{"formula": "Sn2AgBa8", "sg": "C2/m, monoclinic", "xc": "r2SCAN", "net moment per formula unit [μB]": 0.00}
{"formula": "L21 Fe2MnGe", "xc": "PBEsol", "remark": "other calculations of this phase find no net moment", "magnetic moment [μB/formula unit]": 3.01}
{"formula": "TbAuGe", "sg": "P63mc", "xc": "r2SCAN", "remark": "4f moments left out", "magnetic moment [μB/formula unit]": 0.00}
{"formula": "CdIr5NiMgB2", "sg": "Cmmm, orthorhombic", "xc": "r²SCAN+U", "magnetic moment [μB/formula unit]": 0.00}
{"formula": "Fe2Mn3B2", "sg": "C2/c, monoclinic", "xc": "r2SCAN", "magnetic moment [μB/formula unit]": 13.12}
{"formula": "Ti7Ga5", "sg": "P4/mmm", "xc": "r2SCAN", "net moment per formula unit [μB]": 0.00}
{"formula": "CuNa2Si2O6", "sg": "P21/c, monoclinic", "xc": "PBE+U+D3(BJ)", "remark": "another spin order may be lower", "net magnetic moment [μB per formula unit]": 1.00}
{"formula": "MnPtBr6", "sg": "R-3", "xc": "MS1", "magnetic moment [μB/formula unit]": 0.00}
{"formula": "VTiPb2O6", "sg": "I4mm, tetragonal", "xc": "r²SCAN+U", "total magnetization per formula unit [μB]": 0.00}
{"formula": "Ni2PdPt2Mn3", "sg": "Pmmm, orthorhombic", "xc": "PBEsol", "remark": "another spin order may be lower", "total spin moment [μB/formula unit]": 12.63}
{"formula": "PdCs2GeCl6", "sg": "Fm-3m, cubic", "xc": "r²SCAN+rVV10", "total magnetic moment per formula unit [μB]": 0.00}
{"formula": "In5P3Te3", "sg": "Pmm2", "xc": "HSE06", "magnetic moment [μB/formula unit]": 0.00}
{"formula": "Ru3Bi7O18", "sg": "Cm, monoclinic", "xc": "r2SCAN", "magnetic moment [μB/formula unit]": 0.00}
{"formula": "GaMo2C MAX phase", "sg": "P63/mmc, hexagonal", "xc": "r2SCAN", "total magnetization per formula unit [μB]": 0.00}
{"formula": "Ti4WCu3", "sg": "P4/mmm", "xc": "PBEsol+SOC", "remark": "another spin order may be lower", "total magnetization per formula unit [μB]": 1.94}
{"formula": "LaRbS2", "sg": "R-3m, rhombohedral", "xc": "HSEsol", "total spin moment [μB per formula unit]": 0.00}
{"formula": "Zr4PtGa", "sg": "P4/mcc", "xc": "r2SCAN", "remark": "the magnetic order is undecided", "magnetic moment per formula unit [μB]": 0.39}
{"formula": "Co2Si", "sg": "Fm-3m", "xc": "PBE", "total magnetic moment [μB per formula unit]": 0.53}
{"formula": "Ca2BN2H", "sg": "Pnma, orthorhombic", "xc": "r2SCAN", "magnetic moment [μB/formula unit]": 0.00}
{"formula": "Ga2Ac4PN5", "sg": "C2/c, monoclinic", "xc": "r²SCAN+rVV10", "magnetic moment [μB per formula unit]": 0.00}
{"formula": "Ni2Au", "sg": "Immm, orthorhombic", "xc": "PBE", "remark": "other calculations of this phase find no net moment", "net magnetic moment [μB per formula unit]": 0.99}
{"formula": "Al3Cu2FeZr2Hf", "sg": "Amm2, orthorhombic", "xc": "r2SCAN", "total magnetic moment [μB/formula unit]": 0.00}
{"formula": "RuFe2CrNb2", "sg": "C2/m, monoclinic", "xc": "SCAN+rVV10", "remark": "doubtful; another spin order may be lower", "total spin moment [μB per formula unit]": 2.41}
{"formula": "Bi12O20As", "sg": "I23, cubic", "xc": "r²SCAN+rVV10", "magnetic moment per formula unit [μB]": 0.00}
{"formula": "Hg4Tm3Dy", "sg": "Im-3m, cubic", "xc": "r2SCAN", "remark": "4f moments left out", "magnetic moment [μB/formula unit]": 0.00}
{"formula": "MnGeO4", "sg": "Pmma, orthorhombic", "xc": "r2SCAN", "total magnetic moment [μB per formula unit]": 0.00}
{"formula": "Cu12Mo3O36S5", "sg": "Pm, monoclinic", "xc": "r²SCAN+U", "remark": "the magnetic order is undecided", "magnetic moment [μB per formula unit]": 0.00}
{"formula": "VMnCdO4", "sg": "Cmcm, orthorhombic", "xc": "PBE+U", "remark": "another spin order may be lower", "net magnetic moment [μB/formula unit]": 4.00}
{"formula": "FeIrZn4", "sg": "C2/m", "xc": "r2SCAN", "magnetic moment [μB/formula unit]": 0.00}
{"formula": "IrF3", "sg": "R-3c, rhombohedral", "xc": "r2SCAN", "total spin moment [μB/formula unit]": 0.00}
{"formula": "Ag3Eu", "sg": "Fm-3m, cubic", "xc": "LDA", "remark": "another spin order may be lower", "total magnetic moment per formula unit [μB]": 6.86}
{"formula": "MoRb4S4", "sg": "P-43m, cubic", "xc": "LDA", "remark": "another spin order may be lower", "magnetic moment [μB/formula unit]": 1.97}